When Tl2Te3 [#15] (temperature: 600) is calculated with PET-OMat, anharmonic (SCPH), on a structure that the potential relaxed and DFT didn't, the vibrational contribution to the free energy at 600 K by SCPH with a machine-learned force field (MLFF) is -331.4 meV per atom and the vibrational entropy at 600 K from SCPH with a machine-learning potential is 390.5 J/(mol K).